Calculated properties

[rev-vdW-DF2] α-N (Pa-3), -2.4% strain applied along the [110] axis: strain energy = -0.068 meV per atom, uniaxial tensile stress (negative in compression) = 0.011 GPa